DFT-r2SCAN predicts that Hf$_4$CN (space group Imma) has a plasma frequency ω$_p$ of 3.04 eV, an rms electron group velocity at E$_F$ of 2.94 ×10⁵ m/s, a ρ$_0$ × λ of 17.2 ×10⁻¹⁶ Ω m², a lowest Drude plasma frequency of 2.97 eV, a maximum plasma energy ħω_p of 3.16 eV and an electrical resistivity times electron mean free path (ρ·λ) for transport along the best axis of 16.1 ×10⁻¹⁶ Ω m². DFT-r2SCAN predicts that La$_2$Ir (space group P4$_2$/mnm) has a plasma frequency ω$_p$ of 2.84 eV, an rms electron group velocity at E$_F$ of 3.72 ×10⁵ m/s, a ρ$_0$ × λ of 24.0 ×10⁻¹⁶ Ω m², a lowest Drude plasma frequency of 2.54 eV, a maximum plasma energy ħω_p of 2.98 eV and an electrical resistivity times electron mean free path (ρ·λ) for transport along the best axis of 22.4 ×10⁻¹⁶ Ω m². r2SCAN+U predicts that Nb9WO25 (space group C2) has a plasma frequency ω$_p$ of 0.56 eV, an rms electron group velocity at E$_F$ of 1.04 ×10⁵ m/s, a ρ$_0$ × λ of 218 ×10⁻¹⁶ Ω m², a lowest Drude plasma frequency of 0.39 eV, a maximum plasma energy ħω_p of 0.80 eV and an electrical resistivity times electron mean free path (ρ·λ) for transport along the best axis of 125 ×10⁻¹⁶ Ω m². r2SCAN+rVV10 predicts that PdAlTe$_2$ (space group R3m) has a plasma frequency ω$_p$ of 3.28 eV, an rms electron group velocity at E$_F$ of 5.00 ×10⁵ m/s, a ρ$_0$ × λ of 23.9 ×10⁻¹⁶ Ω m², a lowest Drude plasma frequency of 2.01 eV, a maximum plasma energy ħω_p of 3.76 eV and an electrical resistivity times electron mean free path (ρ·λ) for transport along the best axis of 18.8 ×10⁻¹⁶ Ω m². DFT-r2SCAN gives LaAuPb (space group P63/mmc) a plasma frequency ω$_p$ of 1.95 eV, an rms electron group velocity at E$_F$ of 4.88 ×10⁵ m/s, a ρ$_0$ × λ of 69.2 ×10⁻¹⁶ Ω m², a lowest Drude plasma frequency of 1.14 eV, a maximum plasma energy ħω_p of 2.25 eV and an electrical resistivity times electron mean free path (ρ·λ) for transport along the best axis of 55.1 ×10⁻¹⁶ Ω m². DFT-r2SCAN gives Sc$_3$Ir$_3$Ge$_2$Si (space group P$\bar{6}$2m) a plasma frequency ω$_p$ of 4.36 eV, an rms electron group velocity at E$_F$ of 6.82 ×10⁵ m/s, a ρ$_0$ × λ of 18.9 ×10⁻¹⁶ Ω m², a lowest Drude plasma frequency of 1.64 eV, a maximum plasma energy ħω_p of 7.18 eV and an electrical resistivity times electron mean free path (ρ·λ) for transport along the best axis of 7.31 ×10⁻¹⁶ Ω m². DFT-r2SCAN predicts that Hf$_2$Pd$_3$Au$_4$ (space group C2/m) has a plasma frequency ω$_p$ of 3.53 eV, an rms electron group velocity at E$_F$ of 5.32 ×10⁵ m/s, a ρ$_0$ × λ of 22.2 ×10⁻¹⁶ Ω m², a lowest Drude plasma frequency of 3.12 eV, a maximum plasma energy ħω_p of 4.01 eV and an electrical resistivity times electron mean free path (ρ·λ) for transport along the best axis of 17.9 ×10⁻¹⁶ Ω m². DFT-r2SCAN gives Sc$_2$Rh$_2$In (space group Immm) a plasma frequency ω$_p$ of 4.20 eV, an rms electron group velocity at E$_F$ of 4.31 ×10⁵ m/s, a ρ$_0$ × λ of 13.4 ×10⁻¹⁶ Ω m², a lowest Drude plasma frequency of 3.12 eV, a maximum plasma energy ħω_p of 5.18 eV and an electrical resistivity times electron mean free path (ρ·λ) for transport along the best axis of 9.57 ×10⁻¹⁶ Ω m². DFT-r2SCAN gives TiMo$_2$GaC$_2$ (space group P6$_3$/mmc) a plasma frequency ω$_p$ of 3.34 eV, an rms electron group velocity at E$_F$ of 3.44 ×10⁵ m/s, a ρ$_0$ × λ of 16.2 ×10⁻¹⁶ Ω m², a lowest Drude plasma frequency of 2.09 eV, a maximum plasma energy ħω_p of 3.82 eV and an electrical resistivity times electron mean free path (ρ·λ) for transport along the best axis of 12.4 ×10⁻¹⁶ Ω m². DFT-r2SCAN predicts that Y2Ir3Al9 (space group Cmcm) has a plasma frequency ω$_p$ of 3.40 eV, an rms electron group velocity at E$_F$ of 4.93 ×10⁵ m/s, a ρ$_0$ × λ of 22.2 ×10⁻¹⁶ Ω m², a lowest Drude plasma frequency of 2.42 eV, a maximum plasma energy ħω_p of 3.92 eV and an electrical resistivity times electron mean free path (ρ·λ) for transport along the best axis of 17.1 ×10⁻¹⁶ Ω m². DFT-r2SCAN predicts that Sc5TaRu6 (space group Cmmm) has a plasma frequency ω$_p$ of 6.05 eV, an rms electron group velocity at E$_F$ of 6.29 ×10⁵ m/s, a ρ$_0$ × λ of 9.13 ×10⁻¹⁶ Ω m², a lowest Drude plasma frequency of 5.94 eV, a maximum plasma energy ħω_p of 6.20 eV and an electrical resistivity times electron mean free path (ρ·λ) for transport along the best axis of 8.94 ×10⁻¹⁶ Ω m². DFT-r2SCAN predicts that YTiB4 (space group No. 191) has a plasma frequency ω$_p$ of 5.30 eV, an rms electron group velocity at E$_F$ of 6.69 ×10⁵ m/s, a ρ$_0$ × λ of 12.0 ×10⁻¹⁶ Ω m², a lowest Drude plasma frequency of 4.72 eV, a maximum plasma energy ħω_p of 5.56 eV and an electrical resistivity times electron mean free path (ρ·λ) for transport along the best axis of 11.0 ×10⁻¹⁶ Ω m².